We ran r2SCAN+rVV10 shifted to the HSE06 gap on wurtzite aluminium antimonide and found that its calculated onset above band gap is 0.79 eV, its onset of direct absorption at 10 per μm is 2.84 eV, its direct absorption at 589 nm is 0.050 per μm and its efficiency of an ideal solar cell 0.5 μm thick by direct absorption is 9.5 %.

We ran DFT-r2SCAN on tetragonal Hf-Rh-Ir compound HfRh2Ir (P4/mmm) and found that its states at the Fermi level is 0.73 per eV per atom.

When triclinic CH3N3O2S (P-1) (at a pressure of 1 GPa) is calculated with r2SCAN+D3(BJ), the lowest optical phonon at the zone centre (negative if imaginary) is 52.24 cm⁻¹.

When a Hf vacancy in monoclinic Hf3O3N2 (Cm) (2a position (0.72, 0, 0.87), optimal growth conditions for forming this defect) is calculated with r2SCAN with HSE06 band edges, the formation energy with Fermi level at valence band top (charge +2) is 5.86 eV, the formation energy with Fermi level at valence band top (charge +1) is 6.43 eV and the formation energy with Fermi level at valence band top (charge -4) is 14.79 eV.

When an Al-for-Mg substitution in orthorhombic magnesium silicon diphosphide (Pna21) is calculated with r2SCAN with HSE06 band edges, the unpaired electrons (charge +1) is 0.00 and the unpaired electrons (charge 0) is 1.

When Mg2InSbO6 (R3) is calculated with DFT-r2SCAN, the onset of strong absorption (10 per μm) is 4.149 eV, the reflectance at 589 nm is 10.33 %, the refractive index at 589 nm is 1.947, the extinction coefficient at 589 nm is 0.000, the refractive index at 193 nm is 2.080 and the extinction coefficient at 193 nm is 0.504.

When rhombohedral bismuth iron aluminum oxide (Bi2FeAlO6) (R3) is calculated with r2SCAN + spin-orbit coupling, the magnetic anisotropy constant is 0.095 MJ/m³ and the magnetic anisotropy energy is 0.071 meV per magnetic atom.

When rhombohedral hafnium zinc carbide (Hf2Zn2C) (R-3m) is calculated with DFT-r2SCAN, the interband ε2 (0.5 eV) is 18, the interband ε2 (0.75 eV) is 29, the interband ε2 (1 eV) is 42, the interband ε2 (1.25 eV) is 48, the interband ε2 (1.5 eV) is 52 and the interband ε2 (2 eV) is 29.

When the (010) surface of Cs2RbCo(CN)6 (P21/c) (ending in N (out of CN2) over CN (out of CN2), C, Cs, N, C, RbCo, C, N, Cs, C, CN2, CN2 and C, from the bulk band edges) is calculated with DFT-HSE06, the surface ionization energy is 8.73 eV.

When L12 NbZn3 is calculated with DFT-r2SCAN, the highest phonon energy is 31 meV.

When triclinic silver mercury tin selenide (Ag4Hg3Sn2Se9) (P1) is calculated with DFT-HSE06, the calculated least direct gap is 1.00 eV.

When monoclinic calcium yttrium indium telluride (CaYIn2Te4) (P2/m) is calculated with r2SCAN+rVV10, the colour CIELAB (L*) is 66, the colour CIELAB (a*) is -2, the colour CIELAB (b*) is 0.00 and the colour CIELAB (C*) is 2.

When orthorhombic scandium gallium antimonide (Sc2GaSb) (Cmcm) (uniaxial [001] strain of -3.6%) is calculated with SOGGA, the density of states within about 0.2 eV of the Fermi level is 0.521 states/eV per atom.

We ran r2SCAN+rVV10 on CsTlHg2Se4 (I222) and found that its electron mass (along a) is 0.21 m_e, its electron mass (along b) is 0.42 m_e and its electron mass (along c) is 0.53 m_e.

When a random alloy of Ga0.622Al0.378Sb (F-43m) is calculated with DFT-HSE06, the gaps to the conduction edge at other points (near k = (0.39, 0.39, 0.39)) is 1.38 eV and the gaps to the conduction edge at other points (near k = (0.89, 0, 0)) is 1.52 eV.

We ran r2SCAN+U on Cu4MnCl6F (F-43m) and found that its states at the Fermi level is 0.67 per eV per atom.